DFT results

1. Cu$_3$S$_8$ in R-3: r2SCAN+rVV10 shear modulus μ 30 GPa, modulus of elasticity in tension 78 GPa